{"compound": "Th₂Mn₃Ni₇", "space_group": "P6̄2m", "method": "DFT-r2SCAN", "cell volume (Z = 1) [Å³]": 177.7}
{"compound": "ZrMo", "space_group": "P4/nmm", "method": "PET-OMAD-S (machine-learned potential)", "volume of the conventional unit cell (Z = 2) [Å³]": 73.09, "volume per atom [Å³]": 18.27}
{"compound": "La₆CuAgAl₆Si₄", "space_group": "P6̄2m", "method": "DFT-r2SCAN", "cell volume [Å³]": 404.0, "number of atoms in the cell": 18}
{"compound": "Ti₃Os₂", "space_group": "P4/mmm", "method": "DFT-r2SCAN", "unit-cell volume [Å³]": 151.3, "number of atoms in the cell": 10}
{"compound": "O", "space_group": "C2/c", "method": "r2SCAN+D3(BJ)", "remark": "doubtful: it relaxed to a cell whose proportions differ from the given one's by over 8%", "unit cell volume [Å³]": 217.2, "number of atoms in the cell": 16}
{"compound": "Sc₃Hf₃BeGe₂", "space_group": "P6̄2m", "method": "DFT-PBEsol", "volume of the unit cell [Å³]": 170.8, "number of formula units Z": 1, "volume per atom [Å³]": 18.98}
{"compound": "Mo2Pd3", "space_group": "Cmcm", "method": "PET-OMAD-S (machine-learned potential)", "unit cell volume (Z = 4) [Å³]": 293.2}
{"compound": "Ga₄STe₅", "space_group": "C2/m", "method": "DFT-HSE06", "remark": "doubtful: this method may have relaxed the cell to another structure than the given one", "cell volume V [Å³]": 536.1, "number of atoms in the cell": 20}
{"compound": "CuPbSeTe", "space_group": "Amm2", "method": "rVV10", "unit-cell volume (8 atoms) [Å³]": 215.3}
{"compound": "C11b NbSi₂", "method": "PET-OMat-S (machine-learned potential)", "unit cell volume [Å³]": 89.28, "number of atoms in the cell": 6}
{"compound": "Na₃As", "space_group": "Fm3̄m", "method": "DFT-PBE", "volume of the unit cell [Å³]": 369.7, "number of atoms in the cell": 16}
{"compound": "Ni₁₃CoIr₂", "space_group": "P4/mmm", "method": "DFT-r2SCAN", "unit-cell volume [Å³]": 179.0, "number of atoms in the cell": 16, "volume per atom [Å³]": 11.19}